Simulation summary

CuInSnSe4 (100) (space group I-4) (Se-terminated, with a half-occupied layer of Se and CuInSn beneath) was studied in r2SCAN+rVV10, where its filled surface states above valence top equals 0.21 eV and its tensile surface stress averaged over directions equals 0.0 N/m.